Rb2TlGaF6 (Fm-3m)
functional: r²SCAN
unit cell volume: 732.0 Å³
number of atoms in the cell: 40

Hf7NbC4 (R3m, no. 160)
functional: SevenNet-l3i5 (machine-learned potential)
volume of the unit cell (hexagonal axes, Z = 3): 593.4 Å³

Pt7Ga3 (C2/m, no. 12)
functional: PBE
unit-cell volume: 307.2 Å³
number of atoms in the cell: 20
volume per atom: 15.36 Å³

YPb2BiO6 (C2/m, no. 12)
functional: r²SCAN+rVV10
unit cell volume (Z = 2): 300.2 Å³

BeCd3Te3Se (R3m, no. 160)
functional: r²SCAN-L
unit cell volume (hexagonal axes): 726.0 Å³
number of formula units Z: 3

K2Yb7 (P-3m1, no. 164)
functional: r²SCAN+rVV10
unit cell volume (9 atoms): 357.3 Å³

MgMoN2 (P6_3mc, no. 186)
functional: r²SCAN
unit cell volume (8 atoms): 86.48 Å³
volume per atom: 10.81 Å³

Cr7Ga (I4/mmm)
functional: r²SCAN
remark: doubtful
unit cell volume: 211.2 Å³
number of atoms in the cell: 16
volume per atom: 13.20 Å³

niobium oxytribromide (Aem2, no. 39)
functional: rev-vdW-DF2
unit cell volume: 635.7 Å³
number of atoms in the cell: 20

BeB2O4 (Pna2_1, no. 33)
functional: HSE06
cell volume: 195.4 Å³
number of atoms in the cell: 28

Ti3Ta7 (C2/m)
functional: PBEsol
unit cell volume (Z = 2): 344.8 Å³

Ni2Mo2Si3Ge (P4mm)
functional: LDA
conventional cell volume: 100.2 Å³
number of formula units Z: 1
volume per atom: 12.52 Å³

In2GaAlSb4 (Pm, no. 6)
functional: r²SCAN
cell volume V: 257.0 Å³
number of formula units Z: 1

Fe3Ga2Ge3 (P-4n2, no. 118)
functional: r²SCAN
unit-cell volume (32 atoms): 443.8 Å³
volume per atom: 13.87 Å³

low-temperature monoclinic barium bismuthate (P2_1/c, no. 14)
functional: r²SCAN
unit cell volume: 332.4 Å³
number of atoms in the cell: 20

Ba2Ca2Ag4BiSb3 (Cm, no. 8)
functional: PET-MAD-S 1.6 (machine-learned potential)
unit cell volume (Z = 2): 693.3 Å³